RuB2 [Pmmn] / PBEsol / cell volume V (Z = 2) 53.04 Å³